First-principles data

Crystal, Symmetry, Method, ρλ along the worst axis [×10⁻¹⁶ Ω m²]
trigonal calcium aluminum iridium oxide (CaAlIrO₆), P3̄1c, r²SCAN, 367